DFT results

Q: What does r²SCAN+rVV10 with HSE06 band edges give for Fm-3m ScSe(100) on Pnma Sb2Se3(100), fit 2 (remark: this method failed a lab check: a barrier's change between two metals on one substrate)?
A: The electron barrier is 0.0467 eV and the hole barrier is 1.29 eV.

Task: estimate the r²SCAN+rVV10 shifted to the HSE06 gap result for Ba6Ge2NH (P21/c).
Answer: calculated onset above band gap 0.11 eV, onset of direct absorption at 10 per μm 1.33 eV, direct absorption at 589 nm 54 per μm and efficiency of an ideal solar cell 0.5 μm thick by direct absorption 26.7 %